Cs2RbK2CuSb2 in R-3m / r2SCAN+rVV10 / shear modulus of elasticity 9.2 GPa / Young's modulus (Y) 23.4 GPa / Poisson's ratio (μ) 0.28 / mass density 4.00 g/cm³ / bulk modulus under hydrostatic loading 17.5 GPa / A^U 3.2
SrWO2N in P1 / r2SCAN / shear modulus of elasticity 115 GPa / Young's modulus (Y) 290 GPa / Poisson's ratio (μ) 0.26 / mass density 8.37 g/cm³ / bulk modulus under hydrostatic loading 204 GPa / A^U 0.13
Ag3VSe4 in P-43m / r2SCAN / shear modulus of elasticity 8 GPa / Young's modulus (Y) 21 GPa
CaNi2Ga5 in Immm / r2SCAN / shear modulus of elasticity 49.0 GPa / Young's modulus (Y) 124 GPa / Poisson's ratio (μ) 0.26 / mass density 6.40 g/cm³ / bulk modulus under hydrostatic loading 86.3 GPa / A^U 0.18
SbAs7O20 in P1 / r2SCAN / shear modulus of elasticity 64 GPa / Young's modulus (Y) 157 GPa
Nb2NiRuSn2 in I-42d / r2SCAN / shear modulus of elasticity 73.7 GPa / Young's modulus (Y) 192 GPa / Poisson's ratio (μ) 0.30 / mass density 8.62 g/cm³ / bulk modulus under hydrostatic loading 163 GPa / A^U 0.02
LaY5Mg6 in Cmmm / r2SCAN / shear modulus of elasticity 22.1 GPa / Young's modulus (Y) 56.1 GPa / Poisson's ratio (μ) 0.27 / mass density 3.56 g/cm³ / bulk modulus under hydrostatic loading 40.5 GPa / A^U 3.5
Sr3TeO6 in P21/c / r2SCAN / shear modulus of elasticity 54 GPa / Young's modulus (Y) 140 GPa
ZrTiNi2 in P21/m / r2SCAN / shear modulus of elasticity 36.2 GPa / Young's modulus (Y) 101 GPa / Poisson's ratio (μ) 0.39 / mass density 7.08 g/cm³ / bulk modulus under hydrostatic loading 153 GPa / A^U 6.6
Mg4In5Al in P4/m / r2SCAN / shear modulus of elasticity 15.0 GPa / Young's modulus (Y) 40.8 GPa / Poisson's ratio (μ) 0.36 / mass density 5.15 g/cm³ / bulk modulus under hydrostatic loading 47.8 GPa / A^U 0.18
Mg2Ni3Cu in R-3m / r2SCAN / shear modulus of elasticity 61.7 GPa / Young's modulus (Y) 160 GPa / Poisson's ratio (μ) 0.29 / mass density 6.09 g/cm³ / bulk modulus under hydrostatic loading 129 GPa / A^U 0.21
NiRh5In6 in P2/m / r2SCAN / shear modulus of elasticity 60.3 GPa / Young's modulus (Y) 161 GPa / Poisson's ratio (μ) 0.34 / mass density 10.7 g/cm³ / bulk modulus under hydrostatic loading 164 GPa / A^U 1.1